Calculations on monoclinic ordered SnSe₀.₈₇₅Te₀.₁₂₅ (space group C2/m, monoclinic) with DFT (r2SCAN) yield a cell volume of 892.0 Å³, a number of atoms in the cell of 32 and a volume per atom of 27.88 Å³. Calculations on NbWO2Cl4 (space group Cm) with r2SCAN+rVV10 yield a cell volume (16 atoms) of 311.2 Å³. With MACE-MPA-0+D3(BJ) (machine-learned potential), we obtain for Al4In4Te2Se3S3 (space group P3m1) a cell volume of 441.3 Å³, a number of atoms in the cell of 16 and a volume per atom of 27.58 Å³. Calculations on LaPdGa5 (space group P4/mmm) with DFT (r2SCAN) yield a cell volume (Z = 1) of 139.0 Å³ and a volume per atom of 19.85 Å³.